Calculated properties

Ba2Ag6AlGa3 (P-6m2) by DFT-PBEsol => formation energy -0.23 eV/atom
IGZO (InGaZnO4) (P2/m), Li_Zn-V_Ga complex, alloy in an ordered configuration by DFT-r2SCAN (remark: Li_Zn–v_Ga(0) can rearrange into a lower defect; Li_Zn–v_Ga can rearrange into a lower defect; the host may rearrange around v_Ga(0); v_Ga can rearrange into a lower defect) => binding energy (positive if they attract) (Li_Zn(0) + v_Ga(0) → Li_Zn–v_Ga(0)) 1.12 eV
Y2Co3Al (R-3m) by DFT-r2SCAN => Curie temperature 849 K, mean field temperature 1260 K, Curie Weiss temperature 1260 K, magnon bandwidth 756 meV
Mn3In2F8 (C2/m) by r2SCAN+U+rVV10 => vibrational free energy (50 K) 37 meV/atom, vibrational free energy (100 K) 33 meV/atom, vibrational free energy (200 K) 15 meV/atom, vibrational free energy (298 K) -14 meV/atom, vibrational free energy (600 K) -142 meV/atom, vibrational free energy (1000 K) -372 meV/atom
CaAgScTe3 (Cmcm) by r2SCAN+rVV10 => hole mass (along c) 0.36 m_e, hole mass (along a) 0.44 m_e, hole mass (along b) 1.4 m_e
F1 Ga1 S1 (Pnnm) by r2SCAN+rVV10 => mean Bader charge (Ga) 1.55 e, mean Bader charge (S) -0.80 e, mean Bader charge (F) -0.75 e
copper(II) sulfide (CuS) (P63mc) by PET-OMat-S (machine-learned potential) => lowest optical phonon at the zone centre (negative if imaginary) 22.02 cm⁻¹
Y3P2Te (P63/mmc) by r2SCAN+rVV10 => states at Fermi level with spin-orbit coupling 0.23 per eV per atom